Simulation summary

Compound  Space group  Case  Functional  min. E_g^dir (G0W0+SOC, HSE06 start) [eV]  Smallest vertical gap relative to the band gap E_g, both from HSE06-based G₀W₀ with spin-orbit effects included [eV]
sodium hexafluorobismuthate (NaBiF6)  R-3, #148  start: HSE06  G0W0@HSE06 (with r2SCAN's spin-orbit coupling added)  8.24  0.04